Within r²SCAN, Al5Pt4La2 in Fmmm is found to have a C44 of 62.6 GPa, a C55 of 59.1 GPa and a C66 of 51.5 GPa.
Within r2SCAN+rVV10, InSe2H in Cc is found to have an exfoliation energy of 14.0 meV/Å², an E_exf per atom of 49 meV per atom, an electrostatic potential step across the monolayer of 0.36 eV, an overall nucleus-to-nucleus thickness of the 2D sheet of 3.77 Å and a single-layer strain on separation from the parent crystal of 0.0 %.